When TaNiB (#63) is calculated with r²SCAN, the unit-cell volume is 131.8 Å³ and the number of atoms in the cell is 12.

When Ti₂Zn (#194) is calculated with HISS (remark: doubtful: a missing or small moment may come from starting with too little spin, or none), the unit-cell volume (Z = 2) is 95.60 Å³ and the volume per atom is 15.93 Å³.

We ran vdW-DF3-opt2 on GaAs and found that its unit-cell volume (Z = 4) is 185.5 Å³.

When Mg₃Au₂Zn (#123) is calculated with BLYP, the unit-cell volume is 113.6 Å³, the number of formula units Z is 1 and the volume per atom is 18.93 Å³.

We ran PBE+D3(BJ) on Nb₃Se₂Te₄ (#156) and found that its unit-cell volume is 213.1 Å³, its number of atoms in the cell is 9 and its volume per atom is 23.68 Å³.

We ran r2SCAN+rVV10 on Fe₅AsN₄ (#119) and found that its unit-cell volume (20 atoms) is 243.2 Å³ and its volume per atom is 12.16 Å³.

When AgLiHgSiTe4 (I-4) is calculated with PBEsol, the unit-cell volume is 480.6 Å³, the number of formula units Z is 2 and the volume per atom is 30.04 Å³.

When Ba₂Ge₂Bi (#127) is calculated with r²SCAN, the unit-cell volume is 325.1 Å³ and the number of atoms in the cell is 10.

We ran r2SCAN+U on CrRuF₈ (#2) and found that its unit-cell volume is 124.9 Å³, its number of atoms in the cell is 10 and its volume per atom is 12.49 Å³.

When AgFe₄F₁₄ (#2) is calculated with r2SCAN+U, the unit-cell volume is 511.5 Å³, the number of atoms in the cell is 38 and the volume per atom is 13.46 Å³.

When SnGeSe₄ (#65) is calculated with r²SCAN, the unit-cell volume is 309.8 Å³ and the number of formula units Z is 2.

When GaAlO₃ (#161) is calculated with PBE, the unit-cell volume (hexagonal axes, 30 atoms) is 280.6 Å³.

We ran r²SCAN on Sc₂ZrCu₃ (#123) and found that its unit-cell volume (Z = 1) is 102.3 Å³.

We ran r²SCAN on HfZr2O (Pnna) and found that its unit-cell volume is 284.8 Å³, its number of formula units Z is 4 and its volume per atom is 17.80 Å³.

We ran BEEF-vdW on NaCrSi2O6 (C2/c) and found that its unit-cell volume (Z = 4) is 435.6 Å³.

We ran SG4 on Ca₃AlO (#221) and found that its unit-cell volume (Z = 1) is 110.5 Å³ and its volume per atom is 22.09 Å³.

When CaMgCu (P4/nmm) is calculated with MACE-MPA-0 (machine-learned potential), the unit-cell volume is 142.0 Å³ and the number of atoms in the cell is 6.

We ran MACE-MPA-0 (machine-learned potential) on Hf₂Zr₂CN₃ (#12) and found that its unit-cell volume (Z = 2) is 194.3 Å³ and its volume per atom is 12.14 Å³.

We ran r²SCAN on Ti8P9 (P-3m1) and found that its unit-cell volume is 270.6 Å³, its number of atoms in the cell is 17 and its volume per atom is 15.92 Å³.

When NaCdSb (#62) is calculated with optB86b-vdW, the unit-cell volume is 321.5 Å³ and the number of atoms in the cell is 12.

We ran PBEsol on Ti4Hf2Ir4Co2AlGa3 (Fmm2) and found that its unit-cell volume (64 atoms) is 937.3 Å³.

We ran r²SCAN on MgAl₂SiAs₄ (#36) and found that its unit-cell volume is 741.8 Å³, its number of formula units Z is 4 and its volume per atom is 23.18 Å³.

When Mg₂AgF₅ (#63) is calculated with r2SCAN+D3(BJ), the unit-cell volume (32 atoms) is 389.6 Å³ and the volume per atom is 12.17 Å³.

When Nb₂Ti₃N₅ (#71) is calculated with PBE, the unit-cell volume is 201.8 Å³ and the number of atoms in the cell is 20.

We ran r2SCAN+rVV10 on BaSn₂P₂ (#105) and found that its unit-cell volume is 594.4 Å³ and its number of atoms in the cell is 20.

We ran HSE06 on LiCaAlF₆ (LiCAF) and found that its unit-cell volume (18 atoms) is 211.3 Å³.

When InAlSb₂ (#115) is calculated with r2SCAN+rVV10, the unit-cell volume is 127.0 Å³, the number of formula units Z is 1 and the volume per atom is 31.75 Å³.

We ran EAM (force field) on FeCoNi (#156) and found that its unit-cell volume (Z = 1) is 33.50 Å³.

When V₅Cu (#65) is calculated with r2SCAN+SOC, the unit-cell volume is 156.0 Å³, the number of formula units Z is 2 and the volume per atom is 13.00 Å³.

We ran r2SCAN+rVV10 on CuAlSnS₄ (#74) and found that its unit-cell volume is 525.0 Å³ and its number of atoms in the cell is 28.

When HfSe (#194) is calculated with PBEsol, the unit-cell volume is 74.64 Å³, the number of atoms in the cell is 4 and the volume per atom is 18.66 Å³.

When C₁₀H₁₈CuN₄O₁₄P₄ (#2) is calculated with r2SCAN+rVV10, the unit-cell volume (51 atoms) is 479.4 Å³.